First-principles data

Ba₂ScUO₆ [Fm3̄m, no. 225] by HSE06 → sizes of the largest moments within atomic spheres (U) 0.87 μB